We ran r2SCAN+rVV10 on Ga2Al2Si11C11O6 (space group #156) and found that its unit-cell volume is 329.6 Å³ and its number of formula units Z is 1.